r2SCAN-L run on cubic AlAgPtCu (space group No. 216) finished: unit-cell volume (Z = 4) = 238.5 Å³
GGA-PBEsol run on Pd2MnGa (space group Fm-3m) finished: unit-cell volume = 226.7 Å³, number of formula units Z = 4
HSE06+D3 run on tetragonal ZnCu₂SiTe₄ (space group No. 82) finished: unit-cell volume (Z = 2) = 408.3 Å³
GGA-PBEsol run on tetragonal VAgLiKTe₄ (space group No. 82) finished: unit-cell volume = 499.6 Å³, number of formula units Z = 2
r²SCAN run on monoclinic SnPtGe (space group No. 4) finished: unit-cell volume (Z = 4) = 250.0 Å³
r2SCAN+rVV10 run on CuSc6Br10 (space group P-1) finished: unit-cell volume = 440.1 Å³, number of atoms in the cell = 17, volume per atom = 25.89 Å³
r²SCAN run on orthorhombic TiSc₂SrS₆ (space group No. 62) finished: unit-cell volume = 1729 Å³, number of atoms in the cell = 80
HSE06 run on orthorhombic CuPtAsS₂ (space group No. 36) finished: unit-cell volume (Z = 4) = 349.2 Å³
PET-OMat-S (machine-learned potential) run on hexagonal InIrNb (space group No. 189) finished: unit-cell volume = 158.2 Å³, number of atoms in the cell = 9
SCAN run on orthorhombic CrTaN₂ (space group No. 44) finished: unit-cell volume (8 atoms) = 75.54 Å³, volume per atom = 9.443 Å³
PET-OMat-S (machine-learned potential) run on FeB-type TiSi (space group Pnma) finished: unit-cell volume = 119.6 Å³, number of atoms in the cell = 8, volume per atom = 14.95 Å³
r²SCAN run on cubic cesium hexafluorogermanate (Cs₂GeF₆) (space group No. 225) finished: unit-cell volume = 723.2 Å³, number of atoms in the cell = 36, volume per atom = 20.09 Å³
GGA-PBEsol run on monoclinic HgZnMg₃STe₄ (space group No. 8) finished: unit-cell volume = 1213 Å³, number of formula units Z = 4, volume per atom = 30.33 Å³
r2SCAN+rVV10 run on triclinic K₂TeS₄ (space group No. 1) finished: unit-cell volume (Z = 1) = 214.1 Å³
GGA-PBE run on Hf2SnSiO8 (space group P-1) finished: unit-cell volume = 138.6 Å³, number of formula units Z = 1, volume per atom = 11.55 Å³
r²SCAN run on trigonal Rh₂AgRu (space group No. 156) finished: unit-cell volume = 58.14 Å³, number of atoms in the cell = 4, volume per atom = 14.54 Å³
r2SCAN+rVV10 run on tetragonal TaSn₂YN₄ (space group No. 121) finished: unit-cell volume (Z = 2) = 241.6 Å³, volume per atom = 15.10 Å³
LDA run on Sr3LaY3O9 (space group R3) finished: unit-cell volume (hexagonal axes, 48 atoms) = 768.6 Å³, volume per atom = 16.01 Å³
PBE+U run on monoclinic MnTeO₄ (space group No. 14) finished: unit-cell volume = 149.2 Å³, number of formula units Z = 2, volume per atom = 12.43 Å³
r²SCAN run on hexagonal FeY₅Sb₃ (space group No. 193) finished: unit-cell volume = 459.7 Å³, number of formula units Z = 2
LDA run on tetragonal SnZnAu₂S₄ (space group No. 121) finished: unit-cell volume (Z = 2) = 350.1 Å³
MACE-MPA-0 (machine-learned potential) run on NbIr2Ga (space group I4/mmm) finished: unit-cell volume = 121.9 Å³, number of atoms in the cell = 8
GGA-PBEsol run on monoclinic InHg₂AgSe₃S (space group No. 8) finished: unit-cell volume (16 atoms) = 435.5 Å³
Stillinger-Weber (force field) run on rhombohedral ordered Cd₀.₄Zn₀.₆S₀.₆Se₀.₄ (space group No. 160) finished: unit-cell volume (hexagonal axes, 30 atoms) = 690.4 Å³